At the r²SCAN level, LiAgZrSe3 [P21/m] shows an electron DOS effective mass of 2.1 m_0, a conduction band effective density of states N$_{c}$ at 300 K of 7.5e+19 cm^-3, an energy distance from the lowest conduction band to the next of 0.17 eV, a m$_{h}$* of 0.70 m_0, a density of states effective mass of holes of 1.8 m_0 and an effective density of states at the valence band edge at 300 K of 6.2e+19 cm^-3.
At the r2SCAN+rVV10 level, orthorhombic C$_{2}$H$_{6}$N$_{4}$O$_{4}$PRb [Fdd2, orthorhombic] shows an average partial charge on rubidium by Bader partitioning of 0.90 e, an average partial charge on carbon by Bader partitioning of 2.00 e, an average partial charge on phosphorus by Bader partitioning of 3.77 e, an average partial charge on oxygen by Bader partitioning of -1.42 e, an average partial charge on nitrogen by Bader partitioning of -1.48 e and an average partial charge on hydrogen by Bader partitioning of 0.49 e.
According to r2SCAN+D3, monoclinic Na$_{2}$In$_{2}$SiS$_{6}$ [Cc, monoclinic] has a ΔE$_{f}$ of -1.03 eV per atom.
At the r²SCAN level, monoclinic Ti$_{2}$Zn$_{3}$Sn [Pm, monoclinic] shows a max. atomic moment of 0.66 μB, a μ_0M_s of 0.00 T, an absolute spin polarisation at the Fermi level of 0.00 % and an energy change from FM to the most stable non-FM ordering of -6 meV per magnetic atom.